Calculations on MoCr$_5$V (P2$_1$/m, no. 11) with PBEsol yield an average bond length from Mo to its 8 closest atoms of 2.517 Å and an average bond length from Cr to its 8 closest atoms of 2.493 Å.